DFT results

HSE03 gives Ba2Ga3Al4Ge (P-4m2) a volume of the conventional unit cell (10 atoms) of 228.5 Å³.

DFT-r2SCAN predicts that Rh$_5$Al$_3$ (No. 65) has a unit cell volume (16 atoms) of 216.3 Å³.

DFT-PBEsol predicts that FeCoNi$_2$ (No. 47) has a unit cell volume (Z = 1) of 40.35 Å³.

DFT-HSE06 gives Ag$_2$P (No. 225) a cell volume of 223.6 Å³ and a number of atoms in the cell of 12.

DFT-PBEsol predicts that CaRuCoAs$_2$ (No. 119) has a conventional cell volume of 168.7 Å³ and a number of formula units Z of 2.

DFT-PBEsol gives ScGa$_3$O$_6$ (No. 8) a unit cell volume of 211.0 Å³ and a number of formula units Z of 2.

r2SCAN+rVV10 predicts that AuSbS$_3$ (No. 57) has a unit cell volume (20 atoms) of 454.6 Å³ and a volume per atom of 22.73 Å³.

DFT-HSE06 gives cubic SrSnO3 (Pm-3m) a volume of the conventional unit cell of 66.65 Å³, a number of atoms in the cell of 5 and a volume per atom of 13.33 Å³.

DFT-r2SCAN gives B-Ta$_2$O$_5$ (No. 15) a volume of the conventional unit cell of 335.2 Å³, a number of formula units Z of 4 and a volume per atom of 11.97 Å³.

DFT-r2SCAN predicts that ScZrN$_2$ (No. 123) has a volume of the unit cell of 46.96 Å³, a number of formula units Z of 1 and a volume per atom of 11.74 Å³.

r2SCAN+rVV10 predicts that Mn$_3$Rh$_4$Ge (No. 229) has a volume of the unit cell (16 atoms) of 219.0 Å³.

DFT (LDA) gives Sc$_3$GaN (No. 221) a cell volume V of 79.29 Å³ and a number of formula units Z of 1.

DFT-r2SCAN gives InO (No. 221) a unit cell volume of 27.52 Å³ and a number of formula units Z of 1.

PET-MAD-S 1.6+D3(BJ) (machine-learned potential) predicts that LiLaBr4 (R-3m) has a cell volume V (hexagonal axes) of 497.8 Å³ and a number of formula units Z of 3.

DFT-r2SCAN predicts that YScAl4N6 (Cm) has a volume of the unit cell (24 atoms) of 287.5 Å³.

DFT (LDA) predicts that stannite Cu$_2$CdSnS$_4$ has a unit cell volume (Z = 2) of 326.0 Å³ and a volume per atom of 20.38 Å³.